DFT results

Compound, Symmetry, Case, Method, Remark, Result, experiment
SrTiTeO₆, #149, at 600 K, r2SCAN, -, frequency below which heat is carried (50%) 68 cm-1; frequency below which heat is carried (90%) 193 cm-1, -
"orthorhombic SrZnO₂(100) on top of hexagonal WSe₂(0001), fit 2", -, -, r2SCAN+rVV10, -, work of separation 0.345 J/m²; shortest distance across 2.64 Å; interface dipole 0.170 eV, -
RbPuO(PO₄), #15, -, r2SCAN, -, nearest neighbours (P–O) 1.55 Å; nearest neighbours (Pu–O) 2.07 Å; nearest neighbours (Rb–O) 2.68 Å, -
TiGeMoO6, P-31c, at 600 K, r2SCAN+U, -, frequency below which heat is carried in 100 nm grains (50%) 105 cm-1; frequency below which heat is carried in 100 nm grains (90%) 285 cm-1, -
Bi₆Ti₃MoO₁₈, #1, -, r2SCAN with spin–orbit coupling, -, valence spin splitting 9 meV; conduction spin splitting 40 meV; conduction spin splitting coefficient α 0.14 eV Å, -
NiGaS₂, #160, -, r2SCAN, -, field gradient Vzz (Ni) -3.16 ×10²¹ V/m²; field gradient's asymmetry (Ni) 0.00; quadrupole coupling size (Ni) 12.4 MHz; highest NQR line (Ni) 6.20 MHz; field gradient Vzz (Ga) -6.09 ×10²¹ V/m²; field gradient's asymmetry (Ga) 0.00, -
BaCu₂Sb₂Se₆, #2, -, r2SCAN+rVV10, -, mean Bader basin volume (Ba) 28.9 Å³; mean Bader basin volume (Cu) 17.5 Å³; mean Bader basin volume (Sb) 22.2 Å³; mean Bader basin volume (Se) 34.2 Å³, -
VNiPt6, P4/mmm, -, r2SCAN, -, field gradient's asymmetry (V) 0.00; field gradient Vzz (Ni) -9.61 ×10²¹ V/m²; field gradient's asymmetry (Ni) 0.00, -
olivine-type Mg₂GeS₄, -, -, DD-r2SCANH with spin-orbit coupling, -, calculated band gap 4.13 eV, -
fcc Pt(111) on top of cuprite Cu₂O(110), -, -, r2SCAN+rVV10, -, shortest distance across 2.21 Å, -
TiCoRhAl, #216, -, r2SCAN, -, interband ε2 (3 eV) 27; interband ε2 (5 eV) 10, -
CoPt₃O₆, #65, -, HSE06, -, calculated band gap 1.33 eV, -
ordered Ba₀.₅Sr₁.₅Ge, #26, -, r2SCAN with spin–orbit coupling, -, valence spin splitting 1 meV; valence spin splitting coefficient α 0.18 eV Å; conduction spin splitting 0.00 meV; conduction spin splitting coefficient α 0.12 eV Å, -
Ba₂In₂O₅, #46, -, HSE06, -, electronic permittivity 3.87; refractive index 1.97; birefringence 0.071; reflectance below the gap 0.106; electronic polarisability 17.9 Å³ per formula unit, -
NaLiCuF₄, #74, -, HSE06, -, calculated band gap 4.18 eV, -
K₂CeCu₂S₄, #12, -, r2SCAN, -, calculated band gap 0.34 eV, -
Ru₂ZrAl, #225, -, r2SCAN, -, colour CIELAB (L*) 76; colour CIELAB (a*) -6; colour CIELAB (b*) 13; colour CIELAB (C*) 14, -
Ga₇BN₈, #8, n-type conduction, r2SCAN with spin–orbit coupling, -, highest power factor over relaxation time (300 K) 1.9 ×10¹⁰ W/(m K² s); highest power factor over relaxation time (600 K) 5.3 ×10¹⁰ W/(m K² s); highest power factor over relaxation time (900 K) 9.4 ×10¹⁰ W/(m K² s), -
LiIr₅Be₆, #71, -, r2SCAN, -, volume 10.7 Å³ per atom, -
Tl₂ReF₇, #15, -, r2SCAN, -, volume 16.4 Å³ per atom, -
tetragonal CuGaS₂(101) covered by hexagonal CdS(112̄0), -, -, r2SCAN+rVV10 with HSE06 band edges, -, valence offset (film less substrate) -0.844 eV; conduction offset (film less substrate) -0.837 eV, -
Ca₃Pd₇Zn₂, #166, -, r2SCAN, -, phonon energy below which half of the resistivity at 77 K lies 10 meV, -
YOF, #14, interstitial O, r2SCAN with HSE06 band edges, -, transition level above valence band (+2/+1) 0.53 eV; transition level below conduction band (+2/+1) 6.12 eV; transition level above valence band (+1/0) 0.86 eV; transition level below conduction band (+1/0) 5.80 eV; transition level above valence band (0/-2) 2.25 eV; transition level below conduction band (0/-2) 4.41 eV, -
Ag₂IrCl₆, #148, -, HISS, -, calculated band gap 0.00 eV, -
BiIn2Se4, Imma, -, "Eliashberg theory (on r2SCAN's linear response, with PBEsol's spin-orbit correction)", -, "Sommerfeld coefficient γ in r2SCAN, with any correction for spin-orbit coupling 9.87 mJ/(mol K²); superconducting temperature by anisotropic Eliashberg theory in r2SCAN, with any correction for spin-orbit coupling 5.7 K; electron-phonon coupling λ 1.13; superconducting temperature by isotropic Eliashberg theory 5.6 K; spread of the superconducting gap over the Fermi surface in r2SCAN, with any correction for spin-orbit coupling 41 %; London penetration depth without defects in r2SCAN, with any correction for spin-orbit coupling 98 nm", -
Ca5Zn4Ga, P4/mmm, "(101) surface, 3.5 Å film", HSE06, doubtful, density of states within about 0.2 eV of the Fermi level 0.696 states/eV per atom, -
ZrTiO4, P1, -, HSE06, -, electronic permittivity 5.09; refractive index 2.26; birefringence 0.128; reflectance below the gap 0.149; electronic polarisability 9.07 Å³ per formula unit, "ZrTiO4 (Pbcn): refractive index = 2.2 (film, at 500 nm)"
NaBaCuF₆, #149, -, r2SCAN shifted to the HSE06 gap, -, refractive index at 589 nm (across c) 1.53; refractive index at 589 nm (along c) 1.54, -
Zn₃GaAlSe₆, #146, Ga vacancy defect, r2SCAN with HSE06 band edges, -, zero phonon line (electron capture at charge -2) 0.85 eV; relaxation energy (electron capture at charge -2) 0.40 eV; mean phonon energy (electron capture at charge -2) 28 meV; lower bound on the Huang Rhys factor (electron capture at charge -2) 14.1; classical barrier to nonradiative capture (electron capture at charge -2) 0.13 eV; emission peak if radiative (electron capture at charge -2) 0.46 eV, -
RuCuGaAl, #216, on the lattice of RuPdGaAl, HSE03, -, calculated band gap 0.00 eV, -
LiBe₂BO₄, #82, -, r2SCAN, -, calculated least direct gap 7.51 eV, -
MgV₂O₂F₆, #1, at 300 K, r2SCAN+U, -, frequency below which heat is carried in 100 nm grains (50%) 66 cm-1; frequency below which heat is carried in 100 nm grains (90%) 293 cm-1, -